Computed values

compound; symmetry; functional; wavelength of the dip in reflectivity [nm]; reflectance R(λ_dip) [%]
TiPd2Pt; Cmcm, #63; DFT-r2SCAN; 500; 61
WFe5; P4/mmm; DFT-r2SCAN; 460; 52
ScPd6Al; P4/mmm; DFT-r2SCAN; 740; 52
CrMnRhGe; F-43m, #216; DFT-r2SCAN; 480; 42
YMgCu2Ge2; P-3m1, #164; DFT-r2SCAN; 520; 42
Sc3P; Pnma, #62; DFT-r2SCAN; 400; 30
Zr3Pd4; R-3, #148; DFT-r2SCAN; 480; 42
SrCuAuGe2; I-4m2, #119; DFT-r2SCAN; 660; 33